r2SCAN with HSE06 band edges predicts that Zn on P's site in KZn4P3 [R-3m] (site 3b at 0 0 0.5, in the growth that favours it most) (remark: further charges may be stable) has a formation energy with Fermi level in mid gap of 0.68 eV.
r2SCAN+U predicts that Sr2CoNbO6 [Fm-3m] has a strongest infrared line of 583 cm-1, a strongest infrared line's intensity of 6812 km/mol, a total infrared intensity of 13616 km/mol and a highest polar longitudinal frequency of 779 cm-1.
r2SCAN+U gives triclinic copper niobium oxide Cu11Nb6O26 [P-1, no. 2] a bulk modulus of 81 GPa.
r2SCAN predicts that hexagonal Hf4InC2P [P-6m2, no. 187] has a field gradient Vzz (In) of -26.0 ×10²¹ V/m², a field gradient's asymmetry (In) of 0.00, a quadrupole coupling size (In) of 486 MHz, a highest NQR line (In) of 80.9 MHz, a field gradient Vzz (C) of 0.25 ×10²¹ V/m² and a field gradient's asymmetry (C) of 0.00.
r2SCAN gives triclinic Co7Al12 intermetallic [P-1, no. 2] a states at the Fermi level per eV per atom of its element (Co 3d) of 0.56 and a states at the Fermi level per eV per atom of its element (Al 3p) of 0.13.
r2SCAN predicts that Sc3CuN [Imma] has a mean Bader basin volume (Sc) of 11.8 Å³, a mean Bader basin volume (Cu) of 31.5 Å³ and a mean Bader basin volume (N) of 14.5 Å³.
r2SCAN+rVV10 predicts that Dy(0001) (P6_3/mmc) on an AlF3(0001) (R-3c) substrate has a shortest distance across of 2.23 Å and an interface dipole of -2.85 eV.
PBEsol gives tetragonal Cu3Al3SiSe8 [P-4, no. 81] a bulk modulus of 59 GPa.
HSE06 gives a complex of silicon replacing gallium and oxygen replacing arsenic (SiGa–OAs) in gallium monoarsenide (GaAs) a metastable transition level above valence band (+2/+1) of 0.87 eV, a metastable transition level below conduction band (+2/+1) of 0.48 eV, a metastable transition level above valence band (+1/0) of 0.33 eV and a metastable transition level below conduction band (+1/0) of 1.02 eV.
r2SCAN gives tetragonal Y4ScIr5 intermetallic [P4/mmm, no. 123] a wavelength (dip in reflectance) of 450 nm and a reflectance (dip in reflectance) of 30 %.
r2SCAN gives tetragonal Zr2ON2 [I4/mmm, no. 139] (remark: without LO-TO splitting) a top optical phonon of 753 cm-1.
r2SCAN+rVV10 predicts that monoclinic potassium lead tantalum sulfide K3Pb2TaS6 [C2/m, no. 12] has a hole mass (along b) of 0.23 m_e and a hole mass (along a) of 0.31 m_e.